First-principles data

Y₃As₂ (space group R3̄m) was studied in PET-OMat-S (machine-learned potential), where its conventional cell volume (hexagonal axes, Z = 3) equals 418.2 Å³.

Sr₂ScUO₆ (space group Fm3̄m) was studied in r2SCAN+U, where its conventional cell volume (Z = 4) equals 591.6 Å³.

ZnCu2GeTeSe3 (space group Cm) was studied in PET-OMat-S+D3(BJ) (machine-learned potential), where its conventional cell volume equals 364.9 Å³ and its number of formula units Z equals 2.

Within DFT-r2SCAN, La₂YGe₆ (space group Cmmm) is found to have a conventional cell volume (Z = 2) of 418.5 Å³.

Within PBE+D3(BJ), GaBAsSb (space group Pmm2) is found to have a conventional cell volume of 82.57 Å³ and a number of atoms in the cell of 4.

TiTaO4 (space group P-4m2) was studied in DFT-PBEsol, where its conventional cell volume equals 60.38 Å³, its number of atoms in the cell equals 6 and its volume per atom equals 10.06 Å³.

Within r2SCAN+D3(BJ), GeH₄ (space group I4̄3m) (remark: doubtful: two programs disagree under rev-vdW-DF2) is found to have a conventional cell volume (Z = 2) of 139.2 Å³.

Ag2B2Se3S (space group C2) was studied in DFT-HSE06, where its conventional cell volume equals 292.3 Å³ and its number of formula units Z equals 2.